{"formula": "NbPt6Ga", "sg": "P4/mmm", "xc": "r²SCAN", "calculated band gap with spin-orbit coupling [eV]": 0.00}
{"formula": "dimanganese phosphide", "sg": "Pnma", "xc": "r2SCAN+SOC", "spin magnetisation [T]": 1.65}
{"formula": "Cs2NbI5Br", "sg": "I4mm", "xc": "r2SCAN+rVV10", "quadrupole coupling size (Nb) [MHz]": 71.1, "highest NQR line (Nb) [MHz]": 11.8, "field gradient Vzz (Br) [×10²¹ V/m²]": 12.9, "field gradient's asymmetry (Br)": 0.00, "quadrupole coupling size (Br) [MHz]": 96.0, "highest NQR line (Br) [MHz]": 48.0}
{"formula": "BeSe(110) grown on CaSc2O4(101)", "xc": "r2SCAN+rVV10", "work of separation [J/m²]": 0.73, "shortest distance across [Å]": 1.52, "interface dipole [eV]": 1.63}
{"formula": "CuVF6", "sg": "P-1", "xc": "r²SCAN", "nearest neighbours (V–F) [Å]": 1.78, "nearest neighbours (Cu–F) [Å]": 1.91}
{"formula": "V4GeSiN2", "sg": "P-6m2", "xc": "r²SCAN", "plasma frequency [eV]": 3.27, "rms Fermi velocity [×10⁵ m/s]": 3.28, "resistivity times mean free path [×10⁻¹⁶ Ω m²]": 16.8, "lowest plasma frequency [eV]": 2.49, "highest plasma frequency [eV]": 3.60, "resistivity times mean free path along best axis [×10⁻¹⁶ Ω m²]": 13.6}
{"formula": "Ag7Cd3Ga9Te20", "sg": "R3", "xc": "r2SCAN+rVV10", "shear modulus [GPa]": 14, "Young's modulus [GPa]": 37}
{"formula": "ZrHf2S3Se3", "sg": "P3m1", "xc": "LDA", "remark": "doubtful: it includes the strain energy of another functional's geometry", "energy of formation [eV per atom]": -1.5}
{"formula": "K3AgSe4", "sg": "Immm", "xc": "HSE06", "calculated least direct gap [eV]": 1.35, "calculated band gap with spin-orbit coupling [eV]": 0.09, "calculated least direct gap with spin-orbit coupling [eV]": 1.34}
{"formula": "CuAuSe3S", "sg": "P21/m", "xc": "HSE06", "lattice thermal conductivity in its best direction at 300 K by the Boltzmann equation in HSE06 [W/(m K)]": 4.90}
{"formula": "YZn2Ge", "sg": "P4/mmm", "case": "+2.4% equibiaxial strain in (001)", "xc": "HSE06", "lowest optical phonon at the zone centre (negative if imaginary) [cm⁻¹]": 49.29}
{"formula": "CsCu2BrCl2", "sg": "P21/m", "xc": "r2SCAN+rVV10", "shear modulus [GPa]": 8.9, "Young's modulus [GPa]": 23.4, "Poisson ratio": 0.31, "density [g/cm³]": 4.46, "hydrostatic bulk modulus [GPa]": 20.5, "universal anisotropy index": 0.86}
{"formula": "Hf2CrN3", "sg": "Immm", "case": "ε_biax = +1.5% in the (001) plane, all other strains zero", "xc": "PBEsol", "lowest optical phonon at the zone centre (negative if imaginary) [cm⁻¹]": 129.0}
{"formula": "In7AlSb8", "sg": "F-43m", "xc": "r2SCAN+rVV10 and r2SCAN", "strongest infrared line [cm-1]": 181, "strongest infrared line's intensity [km/mol]": 970, "total infrared intensity [km/mol]": 2218, "highest polar longitudinal frequency [cm-1]": 291}
{"formula": "VCr2InB4", "sg": "Pmmm", "xc": "HSE06", "lowest optical phonon at the zone centre (negative if imaginary) [cm⁻¹]": 94.14}
{"formula": "MgMnGe", "sg": "P4/nmm", "xc": "r²SCAN", "net moment [μB per atom]": 0.0}
{"formula": "Li4MnTaO6", "sg": "C2", "xc": "r2SCAN+U", "hole mass (at 4° from [101]) [m_e]": 1.4, "hole mass (along b) [m_e]": 3.5, "hole mass (at 4° from [10−1]) [m_e]": 8.9}
{"formula": "K40Cu7GaO16Se8", "sg": "Imm2", "xc": "HSEsol", "energy of formation [eV per atom]": -1.2}
{"formula": "a-Co-B-Y (26 at.% B and 14 at.% Y, balance Co)", "xc": "r²SCAN", "remark": "a learned potential made the glass", "density [g/cm³]": 7.042, "formation energy [eV/atom]": -0.086}
{"formula": "InTeS2", "sg": "R-3m", "xc": "r2SCAN+rVV10", "interband ε2 (3 eV)": 10, "interband ε2 (5 eV)": 6.6}
{"formula": "a-La0.8Al0.2O1.29N0.14 gate dielectric on 4H-SiC", "xc": "r2SCAN with hybrid band edges", "remark": "a learned potential made the glass; this method failed a lab check: barrier for electrons", "electron barrier [eV]": 0.24}
{"formula": "Ag3TiS4", "sg": "P-43m", "xc": "r2SCAN+rVV10", "shear modulus [GPa]": 8.1, "Young's modulus [GPa]": 22.2, "Poisson ratio": 0.37, "density [g/cm³]": 3.90, "hydrostatic bulk modulus [GPa]": 28.2, "universal anisotropy index": 3.9}
{"formula": "NaTlS3", "sg": "Cm", "xc": "r2SCAN+rVV10", "electron mass (along b) [m_e]": 0.28, "electron mass (at 24° from c) [m_e]": 0.36, "electron mass (at 12° from [101]) [m_e]": 1.0}
{"formula": "V8Cr2Ir", "sg": "C2/m", "case": "(010) surface, ending in V8Cr2Ir over V8Cr2Ir", "xc": "r²SCAN", "work function [eV]": 4.8}